crystal; symmetry; system; theory; calculated min. direct gap [eV]; observed
Bi2SSe2; -; sheet, two layers, parallel, Se over S; HSE06+D3(BJ); 0.973; -
cotunnite-type CaH2; -; -; GLLB-SC; 6.560; -
cubic CdS; F-43m, no. 216; -2.4% biaxial strain in the (001) plane; GW (G0W0 from PBE); 1.889; unstrained CdS (sphalerite, F-43m): band gap = 2.42 eV (298 K)
GaBNP; P3m1, no. 156; +1.2% biaxial strain in the (0001) plane; GW (G0W0 from PBE); 1.458; -